First-principles data

With r2SCAN, we obtain for orthorhombic Mg6 Pd5 Rh1 in Cmmm, orthorhombic a plasma frequency of 5.33 eV, a rms Fermi velocity of 7.29 ×10⁵ m/s, a resistivity times mean free path of 14.9 ×10⁻¹⁶ Ω m², a lowest plasma frequency of 4.80 eV, a highest plasma frequency of 5.62 eV and a resistivity times mean free path along best axis of 13.8 ×10⁻¹⁶ Ω m².
Calculations on monoclinic Ge4 La2 Sc3 in P2_1/c, monoclinic with r2SCAN yield a plasma frequency of 1.80 eV, a rms Fermi velocity of 2.16 ×10⁵ m/s, a resistivity times mean free path of 35.0 ×10⁻¹⁶ Ω m², a lowest plasma frequency of 1.44 eV, a highest plasma frequency of 1.96 eV and a resistivity times mean free path along best axis of 30.1 ×10⁻¹⁶ Ω m².
Calculations on tetragonal Al6 Ti1 V1 in P4/mmm, tetragonal with r2SCAN yield a plasma frequency of 2.56 eV, a rms Fermi velocity of 3.36 ×10⁵ m/s, a resistivity times mean free path of 27.8 ×10⁻¹⁶ Ω m², a lowest plasma frequency of 2.20 eV, a highest plasma frequency of 2.72 eV and a resistivity times mean free path along best axis of 25.6 ×10⁻¹⁶ Ω m².
With r2SCAN, we obtain for trigonal Al2 Cr1 V6 in P-3m1, trigonal a plasma frequency of 1.90 eV, a rms Fermi velocity of 1.50 ×10⁵ m/s, a resistivity times mean free path of 21.9 ×10⁻¹⁶ Ω m², a lowest plasma frequency of 1.65 eV, a highest plasma frequency of 2.02 eV and a resistivity times mean free path along best axis of 19.6 ×10⁻¹⁶ Ω m².
With r2SCAN+rVV10, we obtain for BaPdBi in P-6m2 a plasma frequency of 4.01 eV, a rms Fermi velocity of 5.24 ×10⁵ m/s, a resistivity times mean free path of 18.4 ×10⁻¹⁶ Ω m², a lowest plasma frequency of 2.00 eV, a highest plasma frequency of 4.70 eV and a resistivity times mean free path along best axis of 14.4 ×10⁻¹⁶ Ω m².
Calculations on monoclinic Au6 Sc1 Zr5 in Cm, monoclinic with r2SCAN yield a plasma frequency of 2.45 eV, a rms Fermi velocity of 2.87 ×10⁵ m/s, a resistivity times mean free path of 25.6 ×10⁻¹⁶ Ω m², a lowest plasma frequency of 1.82 eV, a highest plasma frequency of 3.35 eV and a resistivity times mean free path along best axis of 14.8 ×10⁻¹⁶ Ω m².
Calculations on orthorhombic In2 Mg2 Ni1 in Ibam, orthorhombic with r2SCAN yield a plasma frequency of 5.62 eV, a rms Fermi velocity of 7.31 ×10⁵ m/s, a resistivity times mean free path of 12.2 ×10⁻¹⁶ Ω m², a lowest plasma frequency of 4.77 eV, a highest plasma frequency of 6.46 eV and a resistivity times mean free path along best axis of 9.70 ×10⁻¹⁶ Ω m².
With r2SCAN, we obtain for Ta3Ru2Pt in Pmma a plasma frequency of 4.38 eV, a rms Fermi velocity of 4.11 ×10⁵ m/s, a resistivity times mean free path of 10.9 ×10⁻¹⁶ Ω m², a lowest plasma frequency of 3.62 eV, a highest plasma frequency of 4.95 eV and a resistivity times mean free path along best axis of 9.04 ×10⁻¹⁶ Ω m².
Calculations on orthorhombic Mn1 Ni1 Zn1 in Imm2, orthorhombic with r2SCAN yield a plasma frequency of 6.14 eV, a rms Fermi velocity of 7.46 ×10⁵ m/s, a resistivity times mean free path of 11.1 ×10⁻¹⁶ Ω m², a lowest plasma frequency of 5.73 eV, a highest plasma frequency of 6.70 eV and a resistivity times mean free path along best axis of 7.75 ×10⁻¹⁶ Ω m².
Calculations on BaZn5 in Pnma with r2SCAN yield a plasma frequency of 3.34 eV, a rms Fermi velocity of 4.52 ×10⁵ m/s, a resistivity times mean free path of 21.6 ×10⁻¹⁶ Ω m², a lowest plasma frequency of 3.08 eV, a highest plasma frequency of 3.79 eV and a resistivity times mean free path along best axis of 16.8 ×10⁻¹⁶ Ω m².
With r2SCAN, we obtain for monoclinic Ga1 Mg1 in C2/m, monoclinic a plasma frequency of 7.58 eV, a rms Fermi velocity of 11.3 ×10⁵ m/s, a resistivity times mean free path of 10.3 ×10⁻¹⁶ Ω m², a lowest plasma frequency of 6.80 eV, a highest plasma frequency of 8.36 eV and a resistivity times mean free path along best axis of 8.88 ×10⁻¹⁶ Ω m².
With r2SCAN, we obtain for tetragonal Ge2 La1 Zn2 in P4/nmm, tetragonal a plasma frequency of 4.81 eV, a rms Fermi velocity of 8.85 ×10⁵ m/s, a resistivity times mean free path of 20.4 ×10⁻¹⁶ Ω m², a lowest plasma frequency of 1.54 eV, a highest plasma frequency of 5.79 eV and a resistivity times mean free path along best axis of 14.3 ×10⁻¹⁶ Ω m².